Computed values

According to r2SCAN, Na2AgPtO4 [P2/m, no. 10] has a Curie Weiss temperature of 9.4 K.
At the r2SCAN+rVV10 level, C22H12S4 [C2/c] shows a nearest neighbours (C–H) of 1.08 Å, a nearest neighbours (C–C) of 1.36 Å and a nearest neighbours (C–S) of 1.72 Å.
At the r2SCAN+U+rVV10 level, Cu3H2Si4CO14 [P-1, no. 2] shows a density of 3.38 g/cm³ and an energy above competing phases of 38 meV/atom.
At the HSE06 level, Tl2SeI2Br4 [I4/m, no. 87] shows a computed least direct gap of 2.28 eV, a computed band gap with spin-orbit coupling of 1.90 eV and a computed least direct gap with spin-orbit coupling of 2.08 eV.
At the r2SCAN+rVV10 level, a KH(100)/NaLuS2(10-14) stack shows a work of separation of 0.70 J/m², a shortest distance across of 2.29 Å and an interface dipole of -2.75 eV.
At the HSE06 level, the (10-10) surface of SrScPt2Ga2 [P-3m1] (11.4 Å film) (remark: doubtful: it includes the strain energy of another functional's geometry) shows a surface energy of 1.43 J/m2.
Experimentally, WSi2 (P6222) has a density of 10.12 g/cm³ (CrSi2 type (C40), X-ray density). At the HSE06 level, hexagonal WSi2 [P6222] shows a computed least direct gap of 1.15 eV, a density of 10.00 g/cm³ and an energy above competing phases of 72 meV/atom.
At the r2SCAN level, Ba2Au3Zn4In [P-4m2, no. 115] shows a permittivity at 633 nm (ε1) of -11 and a permittivity at 633 nm (ε2) of 18.
At the r2SCAN+U level, KCo(SO4)2 [C2/m, no. 12] shows an energy above hull of 0.0 meV/atom and a density of 2.97 g/cm³.
According to r2SCAN+rVV10, Ba(O2)5 [P4/mcc] has a density of 2.97 g/cm³.
At the Stillinger-Weber (force field) level, Cd2Hg3Zn3S8 [P3m1, no. 156] shows a volume of 22.9 Å³/atom.
According to r2SCAN+rVV10, tetragonal TlSe [I4/mcm] (at 300 K) has a median free path (heat carriers) of 3.6 nm, a median speed (heat carriers) of 1.2 km/s and a median lifetime (heat carriers) of 3.1 ps.
According to r2SCAN+U+rVV10 shifted to the HSE06 gap, MgInVCl6 [C2, no. 5] has a refractive index at 589 nm (at 36° from c) of 1.75, a refractive index at 589 nm (at 36° from a) of 1.97 and a refractive index at 589 nm (along b) of 2.14.
At the r2SCAN level, cubic Ti2C (100) shows a work function of 3.80 eV.
According to PET-MAD-S 1.6 (machine-learned potential), Sr4P2ClI [R-3m, no. 166] (remark: without LO-TO splitting) has a top optical phonon of 267 cm-1.
In the lab, CoP3 (Im-3) shows a bulk modulus of 152 GPa (skutterudite). According to r2SCAN+rVV10, CoP3 [Im-3, no. 204] has a bulk modulus of 162 GPa.